| Compound | Space group | Theory | Remark | Result |
|---|---|---|---|---|
| YAuC2 | Amm2, no. 38 | PBEsol | doubtful: it relaxed to a cell whose proportions differ from the given one's by over 8% | unit cell volume (8 atoms) 112.5 Å³ |
| Pt(SO4)2 | P-3 | optB86b-vdW | - | volume of the conventional unit cell 137.6 Å³; number of atoms in the cell 11; volume per atom 12.51 Å³ |